Simulation summary

We ran DFT-r2SCAN on SmPdHg [P-62m, hexagonal] and found that its E_f is -0.78 eV per atom. We ran DFT-r2SCAN on Ti7GeO16 [Pc, monoclinic] and found that its E_f is -3.12 eV per atom. When CsRb2MnO4 [I-42m, tetragonal] is calculated with DFT-HSE06, the E_f is -1.53 eV per atom. In the lab, CaAl2O4 (P21/c) shows a formation enthalpy of -2326.3 kJ/mol (298.15 K). We ran DFT-r2SCAN on CaAl2O4 (monocalcium aluminate) [P2_1, monoclinic] and found that its E_f is -3.31 eV per atom. When V3O7 (C2/c) is measured, the formation enthalpy is -2327.9 kJ/mol (298 K). When V3O7 [C2/c] is calculated with r2SCAN+U, the E_f is -2.35 eV per atom. We ran PET-OMat-S (machine-learned potential) on RuIr4Co3 [P4/mmm] and found that its E_f is 0.02 eV per atom. When SrAg8Se6 [R-3, rhombohedral] is calculated with DFT-r2SCAN, the E_f is -0.36 eV per atom. When SrNiGe [Pnma, orthorhombic] is calculated with DFT-r2SCAN, the E_f is -0.55 eV per atom. When CaGa4O7 [C2/c, monoclinic] is calculated with DFT-HSE06, the E_f is -2.19 eV per atom. We ran DFT-r2SCAN on NdPd4As2 [P4_2/mnm, tetragonal] and found that its E_f is -0.81 eV per atom. We ran DFT-r2SCAN on Pd3Pt4Cu2 [C2/m, monoclinic] and found that its E_f is -0.09 eV per atom. We ran DFT-r2SCAN on LiAlW7Si13N28 [R3, rhombohedral] and found that its E_f is -1.10 eV per atom. In experiments on TeO2 (P41212), the formation enthalpy is -77.69 kcal/mol (298 K). When alpha-tellurium dioxide [P4_12_12, tetragonal] is calculated with DFT-PBEsol, the E_f is -1.06 eV per atom. When LaCuAsP [I4/mmm, tetragonal] is calculated with DFT-r2SCAN, the E_f is -1.03 eV per atom. When PtAuAg2 [R3m, rhombohedral] is calculated with DFT-PBEsol, the E_f is -0.02 eV per atom. When GaGe2Bi [I-42d, tetragonal] is calculated with r2SCAN+rVV10, the E_f is 0.11 eV per atom. When Y2Sc2BiTe3 [Cmmm] is calculated with BEEF-vdW, the E_f is -1.04 eV per atom. When cubic magnesium hexafluorozirconate is calculated with PET-MAD-S 1.6 (machine-learned potential), the E_f is -3.99 eV per atom. When Li2CeAcSe4 [P2/m, monoclinic] is calculated with r2SCAN+rVV10, the E_f is -1.91 eV per atom. When K3NaFe2O8 [P-3m1] is calculated with r2SCAN+U+rVV10, the E_f is -1.37 eV per atom. In experiments on La2Se3 (cubic, I-43d), the formation enthalpy is -1.934 eV/atom (298 K). We ran DFT-r2SCAN on La2Se3 (lanthanum(III) selenide) [C2/c, monoclinic] and found that its E_f is -2.25 eV per atom. When TiCoP [P2_1/m, monoclinic] is calculated with DFT-r2SCAN, the E_f is -1.11 eV per atom. When Pd4Ge [P4/nbm, tetragonal] is calculated with PBEsol+SOC, the E_f is -0.30 eV per atom. When La2Ag3Ga [Cm, monoclinic] is calculated with r2SCAN+SOC, the E_f is -0.42 eV per atom.